rock-salt cesium fluoride (space group Fm-3m), under an applied pressure of 2 GPa; HSE06@PBE; computed lowest direct band-gap energy E_dir 7.568 eV